Crystal  Theory  Remark  Result
crystalline Zr$_3$ScN$_4$ electrode on a-ZrO$_2$, with 4.5 interfacial O atoms per nm²  r2SCAN  a learned potential made the glass; this method failed its lab check  metal gate effective work function 3.906 eV
Au$_3$Pt electrode on a-ZrO$_2$  r2SCAN  a learned potential made the glass; this method failed a lab check: effective work function on HfO₂  metal gate effective work function 5.066 eV
crystalline Nb3AlN4 on amorphous Al2O3 with 2 O/nm² between them  r2SCAN  a learned potential made the glass; this method failed its lab check  metal gate effective work function 3.809 eV
largely disordered AlY on amorphous Al2O3 with 7 O/nm² between them  r2SCAN  a learned potential made the glass; this method failed its lab check  metal gate effective work function 3.049 eV
Fe electrode on a-ZrO$_2$  r2SCAN  a learned potential made the glass; this method failed a lab check: effective work function on HfO₂  metal gate effective work function 4.284 eV
largely disordered CuTi electrode on a-ZrO$_2$, with 4.5 interfacial O atoms per nm²  r2SCAN  a learned potential made the glass; this method failed its lab check  metal gate effective work function 3.735 eV
NbRu electrode on a-SiO$_2$  r2SCAN  a learned potential made the glass  metal gate effective work function 4.11 eV; vacuum work function of the electrode cleaved from the insulator 3.99 eV; rigid work of separation 1.67 J/m^2
Y electrode on a-ZrO$_2$  r2SCAN  a learned potential made the glass; this method failed a lab check: effective work function on HfO₂  metal gate effective work function 3.57 eV
largely disordered SrTl electrode on a-HfO$_2$  r2SCAN  a learned potential made the glass; this method failed its lab check  metal gate effective work function 3.373 eV
Cd3Pd on amorphous ZrO2  r2SCAN  a learned potential made the glass; this method failed a lab check: effective work function on HfO₂  metal gate effective work function 3.973 eV
crystalline IrMo electrode on a-ZrO$_2$, with 4.5 interfacial O atoms per nm²  r2SCAN  a learned potential made the glass; this method failed its lab check  metal gate effective work function 4.634 eV
Co$_3$Ca electrode on a-HfO$_2$  r2SCAN  a learned potential made the glass; this method failed a lab check: effective work function on HfO₂  metal gate effective work function 3.387 eV
crystalline Ta3Al on amorphous Al2O3 with 4.5 O/nm² between them  r2SCAN  a learned potential made the glass; this method failed its lab check  metal gate effective work function 3.832 eV
largely disordered PdY electrode on a-HfSiO$_4$, with 7 interfacial O atoms per nm²  r2SCAN  a learned potential made the glass; this method failed its lab check  metal gate effective work function 3.818 eV
W3N on amorphous HfO2  r2SCAN  a learned potential made the glass; this method failed a lab check: effective work function on HfO₂  metal gate effective work function 3.917 eV
crystalline NbW electrode on a-Al$_2$O$_3$  r2SCAN  a learned potential made the glass; this method failed its lab check  metal gate effective work function 3.999 eV